DFT results

Formula & Space group & Case & Method & Result \\
\hline
La2TeO6 & P212121 & Ca at the La position & r²SCAN, against HSE06's band edges & distance of the deepest charge transition level from the closer band edge 1.27 eV; acceptor ionisation energy (E_A − E_V) 1.27 eV; defect capture barrier E_b (classical) 1.18 eV \\
rutile SnO2 & - & Ga at the Sn position & r²SCAN, against HSE06's band edges & distance of the deepest charge transition level from the closer band edge 0.95 eV; dopant acceptor ionization energy E_A − E_V 0.95 eV \\
ordered Mg0.75Zn0.25Se & P-43m & H at an interstitial site & r²SCAN+rVV10, against HSE06's band edges & distance of the deepest charge transition level from the closer band edge 1.36 eV; defect donor level below the conduction band edge 1.36 eV; acceptor ionisation energy (E_A − E_V) 1.88 eV; formation energy of H_i⁺ at the VBM 0.21 eV \\
Al4SiC4 & P63mc & interstitial Zn & r²SCAN, against HSE06's band edges & distance of the deepest charge transition level from the closer band edge 0.78 eV \\